DFT (r2SCAN) gives Hf2Ni4ZnGa [P-3m1] a cell volume of 112.1 Å³, a number of formula units Z of 1 and a volume per atom of 14.01 Å³.

DFT (PBEsol) gives BaCaO2 [P-6m2] a cell volume of 66.38 Å³ and a number of formula units Z of 1.

DFT (PBEsol) predicts that GaNiO₃ [R-3] (remark: not the ground state) has a cell volume (hexagonal axes, Z = 6) of 280.5 Å³.

r2SCAN+rVV10 gives GdPoCl [P4/nmm] a cell volume (6 atoms) of 161.3 Å³ and a volume per atom of 26.89 Å³.

DFT (PBEsol) gives A15 Mo3Si [Pm-3n] a cell volume of 114.9 Å³ and a number of atoms in the cell of 8.

PET-OMAD-S (machine-learned potential) predicts that HgZn₄As₃ [R-3m] has a cell volume (hexagonal axes) of 471.3 Å³ and a number of formula units Z of 3.

DFT (r2SCAN) predicts that Nb₂Fe₃Co [R-3m] has a cell volume (hexagonal axes, 18 atoms) of 245.2 Å³ and a volume per atom of 13.62 Å³.

r2SCAN+U predicts that KFeF₄ (potassium tetrafluoroferrate(III)) [Cmcm] has a cell volume (Z = 4) of 366.2 Å³.